Simulation summary

At the HSE06 level, monoclinic Ag2NaS3SeV (Cm, no. 8) shows a unit cell volume of 511.8 Å³ and a number of atoms in the cell of 16. According to HSE06, tetragonal BeBi4Ge2Zn (I-4, no. 82) has a unit cell volume (16 atoms) of 475.6 Å³. According to WC, tetragonal O3Sc4 (I4/mmm, no. 139) has a unit cell volume of 175.8 Å³ and a number of atoms in the cell of 14. At the r2SCAN+U level, SrCaMn2O6 (I-42m) shows a unit cell volume of 213.0 Å³ and a number of formula units Z of 2. According to HSE06, triclinic As6Cu2GePb3 (P1, no. 1) has a unit cell volume (12 atoms) of 311.9 Å³. At the PBEsol level, rhombohedral CdMg2O6Zn3 (R3, no. 146) shows a unit cell volume (hexagonal axes) of 447.7 Å³ and a number of formula units Z of 3. At the r²SCAN level, hexagonal Ni5P4 (P63mc, no. 186) shows a unit cell volume of 429.1 Å³ and a number of atoms in the cell of 36. According to r²SCAN, tetragonal MoN4Yb2 (I4/mmm, no. 139) has a unit cell volume of 179.2 Å³ and a number of atoms in the cell of 14. According to rev-vdW-DF2, Zr2SnS2Se4 (P3m1) has a unit cell volume (9 atoms) of 223.3 Å³. According to r²SCAN, hexagonal Ge17Y6 (P-62m, no. 189) has a unit cell volume (23 atoms) of 515.0 Å³. At the PBE level, TeZn shows a unit cell volume of 238.2 Å³ and a number of formula units Z of 4. At the HSE06+D3 level, monoclinic C2H4Sb4 (Cc, no. 9) shows a unit cell volume of 813.0 Å³, a number of atoms in the cell of 40 and a volume per atom of 20.33 Å³. At the vdW-DF-cx level, BaLa2Ir (R3m) shows a unit cell volume (hexagonal axes) of 433.4 Å³, a number of formula units Z of 3 and a volume per atom of 36.12 Å³. According to r²SCAN, tetragonal Cu2Sn2Th (P4/nmm, no. 129) has a unit cell volume of 207.8 Å³ and a number of formula units Z of 2. At the HSE06 level, monoclinic Al8AsCd2P5Sb2Se2 (Pm, no. 6) shows a unit cell volume (20 atoms) of 474.3 Å³ and a volume per atom of 23.71 Å³. According to LDA, orthorhombic SnCN2H5Br3 (Amm2, no. 38) has a unit cell volume of 390.8 Å³ and a number of formula units Z of 2. According to r²SCAN, orthorhombic Ca5GeP2 (Cmce, no. 64) has a unit cell volume (32 atoms) of 877.1 Å³. According to r²SCAN, YFePd6 (P4/mmm) has a unit cell volume (Z = 1) of 126.5 Å³. According to PBEsol, monoclinic Cu2GeSe3 (Cc, no. 9) has a unit cell volume (Z = 4) of 510.7 Å³. At the PBEsol level, cubic Pb3SnTe4 (Pm-3m, no. 221) shows a unit cell volume of 262.7 Å³ and a number of atoms in the cell of 8. According to r²SCAN, ZrNb2Rh5 (Pbam) has a unit cell volume (Z = 2) of 251.5 Å³. At the MACE-MPA-0 (machine-learned potential) level, tetragonal B4C2CoIr3La2 (P42/nnm, no. 134) shows a unit cell volume of 307.5 Å³ and a number of atoms in the cell of 24. At the r²SCAN level, tetragonal AlCu2Ni (P4/mmm, no. 123) shows a unit cell volume of 46.48 Å³, a number of atoms in the cell of 4 and a volume per atom of 11.62 Å³. According to PET-OMAD-S (machine-learned potential), rhombohedral Al3Nb2Ru (R-3m, no. 166) has a unit cell volume (hexagonal axes) of 274.5 Å³, a number of atoms in the cell of 18 and a volume per atom of 15.25 Å³.